According to AMSET without the carriers' screening of phonons (r2SCAN's bands fitted to HSE06's, with spin-orbit coupling), Ba2ZnSe3 (Pnma) has an AMSET electron drift mobility at T = 900 K of 8 cm²/(V s), a maximum n-type power factor at 900 K (AMSET) of 4.6 μW/(cm K²), a thermoelectric power from AMSET for 10¹⁹ electrons/cm³ at 900 K of -384 μV K⁻¹, a maximum figure of merit zT under electron doping at 900 K using an assumed lattice thermal conductivity of 0.34, an AMSET-calculated n-type mobility at 900 K along the axis with the second-highest mobility of 6 cm²/(V s) and an inverse electron lifetime due to polar phonons in the impurity-free crystal at 900 K of 446.8 per ps.